[HSE06 + SOC] CaBe2P2 (space group P-3m1): equilibrium electron-hole pair density of the undoped crystal at 900 K = 2.7e+16 cm^-3
[r2SCAN+rVV10] Tl2Cr2SnSe6 (space group C2/m): paramagnetic Curie temperature θp = 57 K
[r2SCAN] Cs3K2TlF6 (space group C2/m): Cs 5p PDOS per atom integrated over occupied states = 5.9, occupied Cs 5p band center relative to the valence band maximum = -6.58 eV, K 3p PDOS per atom integrated over occupied states = 6.0, occupied K 3p band center relative to the valence band maximum = -11.27 eV, Tl 6s PDOS per atom integrated over occupied states = 1.8, occupied Tl 6s band center relative to the valence band maximum = -2.54 eV
[r2SCAN+rVV10] Cs2MoO2S2 (space group C2/c): mh* (∥ c) = 1.4 mₑ, hole eff. mass (b direction) = 1.5 mₑ